First-principles data

Task: estimate the r2SCAN with HSE06 band edges result for hafnium-site aluminum (Al_Hf) in Hf2N2S [Immm, orthorhombic] (at the defect's most favorable μ limit) (remark: further charges may be stable).
Answer: formation energy with Fermi level in mid gap 1.84 eV

Task: estimate the r2SCAN with HSE06 band edges result for a hydrogen interstitial (H_i) in spodumene (LiAlSi2O6) (at the defect's most favorable μ limit).
Answer: formation energy with Fermi level in mid gap 1.63 eV

Task: estimate the r2SCAN with HSE06 band edges result for interstitial O in TiGeO4 [Cmmm] (in the growth that favours it most) (remark: further charges may be stable).
Answer: formation energy with Fermi level in mid gap 3.79 eV

Q: What does r2SCAN with HSE06 band edges give for O vacancy in LiCuCO3 [P21/c] (site 4e at 0.44 0.74 0.62, in the growth that favours it most) (remark: further charges may be stable)?
A: The formation energy with Fermi level in mid gap is 2.29 eV.